When GeTeCl₂ in P2₁/m, monoclinic is calculated with r2SCAN+rVV10, the ΔEf is -0.6 eV per atom. When Fe₅VTi₂B₂ in P4/mbm, tetragonal is calculated with r2SCAN meta-GGA, the worst-axis ρ0λ is 43.4 ×10⁻¹⁶ Ω m² and the spin polarization P of the electric current is -19 %. We ran HSE06+D3 on GeH₃BCl₅NSi in P2₁/m, monoclinic (at 1 GPa) and found that its distance from Si to its farthest first-shell neighbor is 1.709 Å and its relative change in volume ΔV/V0 is -10.88 %. We ran r2SCAN+rVV10 on Mn substituting for Sc in ScAlO3 perovskite in Pnma (1 in 8) (remark: doubtful: the cell isn't fully relaxed) and found that its calculated widest gap in the density of states around EF is 1.887 eV and its calculated electronic gap between occupied and empty levels is 1.200 eV. When a Nb-on-Ti substitution (NbTi) in TiHf₂S₆ in C2/m, monoclinic (in the growth that favours it most) is calculated with r2SCAN+rVV10 with HSE06 band edges, the defect formation energy of the +1 charge state for EF at the valence band edge is -0.45 eV, the defect formation energy of the 0 charge state for EF at the valence band edge is 0.47 eV and the defect formation energy of the -1 charge state for EF at the valence band edge is 1.79 eV. When Ca₂BaBr₆ in P-31m, trigonal is calculated with r2SCAN+rVV10, the atomic volume is 36 A^3/atom. We ran r2SCAN meta-GGA on NbPt2 on AlGaN2(10-10) and found that its interface energy E_int is 2.01 J/m2. We ran r2SCAN meta-GGA on Ga₂Al in I4/mmm, tetragonal and found that its atomic volume is 17 A^3/atom. When Sn₂CuPd₄La in R-3m, rhombohedral is calculated with r2SCAN meta-GGA, the atomic volume is 19 A^3/atom. We ran PBE0 on the Al–P complex (AlSi–PSi) in HfSiO₄ (hafnium silicate) in I4₁/amd, tetragonal and found that its binding energy (Al_Si⁰ + P_Si⁺ → (Al_Si–P_Si)⁺, positive means attraction) is 0.06 eV and its binding energy (Al_Si⁻ + P_Si⁺ → (Al_Si–P_Si)⁰, positive means attraction) is 0.29 eV. We ran r2SCAN meta-GGA on Ca3Pd6Sn2 in Im-3m and found that its bulk modulus B0 is 66 GPa. We ran r2SCAN meta-GGA on Al₄PN₂Sb in P-4m2, tetragonal and found that its lowest Γ-point phonon frequency excluding acoustic modes (imaginary reported as negative) is 84.73 1/cm. We ran r2SCAN+rVV10 with HSE06 band edges on the P4/nmm ThOSe(001)/F-43m AlAs(100) heterojunction and found that its VBM of ThOSe relative to AlAs is -1.04 eV and its CBM of ThOSe relative to AlAs is -1.70 eV. We ran r2SCAN+U on ScVSbO6 in C2/c (at 300 K) and found that its lattice contribution to the thermal conductivity is 6.2 W/m·K, its isotope-pure lattice thermal conductivity (LTC) is 6.3 W/m·K, its lattice thermal conductivity κL for 100 nm grains is 4.3 W/m·K, its lattice thermal diffusivity is 2.3 mm²/s, its volumetric heat capacity at constant volume is 2.71 MJ/(m³ K) and its heat-capacity-weighted mean anharmonic linewidth relative to frequency (%) is 2.1. When Al₅ZnRh₆ in Cmmm, orthorhombic is calculated with r2SCAN meta-GGA, the Rh 4d projected DOS at the Fermi level (states/eV per Rh atom) is 0.17, the Zn 3d projected DOS at the Fermi level (states/eV per Zn atom) is 0.007 and the Al 3p projected DOS at the Fermi level (states/eV per Al atom) is 0.088. When delta-cesium lead iodide in Pnma, orthorhombic is calculated with r2SCAN+rVV10, the Cs-site Vzz is 2.71 ×10²¹ V/m², the cesium electric field gradient (EFG) asymmetry parameter is 0.99, the magnitude of the Cs quadrupole coupling constant is 0.225 MHz, the max. NQR freq. (Cs) is 0.043 MHz, the Pb-site Vzz is -8.97 ×10²¹ V/m² and the lead electric field gradient (EFG) asymmetry parameter is 0.53.